Calculated properties

At the HSEsol level, Ta2TiSiC4 [P3m1, trigonal] (P3m1 site ordering, fraction of unlike pairs = 10%) (remark: doubtful: it includes the strain energy of another functional's geometry) shows an E − E(P3m1 order, 40% unlike pairs) of 0.662 meV atom⁻¹.